Calculated properties

crystal, space group, method, result
Pt2YBaP2, #164, r2SCAN meta-GGA, states at Fermi level with spin-orbit coupling 0.20 per eV per atom
AuAg4Pd, #12, r2SCAN meta-GGA, states at Fermi level with spin-orbit coupling 0.26 per eV per atom
SnZn3Sc4, #166, r2SCAN meta-GGA, states at Fermi level with spin-orbit coupling 0.67 per eV per atom
Bi2Y, #140, r²SCAN+rVV10, states at Fermi level with spin-orbit coupling 0.49 per eV per atom
Fe3Te4, #148, r2SCAN meta-GGA, states at Fermi level with spin-orbit coupling 0.44 per eV per atom
AmTlSe2, #166, r²SCAN+rVV10, states at Fermi level with spin-orbit coupling 0.56 per eV per atom
Ir5Mn2Cr, #55, r2SCAN meta-GGA, states at Fermi level with spin-orbit coupling 0.78 per eV per atom; cohesive energy with spin-orbit coupling 5.53 eV/atom
Au2Mn, #63, r2SCAN meta-GGA, states at Fermi level with spin-orbit coupling 0.31 per eV per atom
Ta4SnCo2Se12, #12, r²SCAN+rVV10, states at Fermi level with spin-orbit coupling 0.09 per eV per atom
La2Rh5Sb2, P4/mmm, r2SCAN meta-GGA, states at Fermi level with spin-orbit coupling 0.45 per eV per atom
NiRuRhIr, R3m, r2SCAN meta-GGA, states at Fermi level with spin-orbit coupling 1.21 per eV per atom; cohesive energy with spin-orbit coupling 5.55 eV/atom
Au4Na4Rb3, #71, r2SCAN meta-GGA, states at Fermi level with spin-orbit coupling 0.35 per eV per atom